DFT results

At the r²SCAN with HSE06 band edges level, a F<sub>O</sub> center in Ba<sub>3</sub>Y<sub>2</sub>O<sub>6</sub> (space group I4/mmm, tetragonal) (8g site at (0, 0.5, 0.08)) (remark: further charges may be stable) shows an unpaired-spin count for q = +1 of 0.00 and an unpaired-spin count for q = 0 of 1.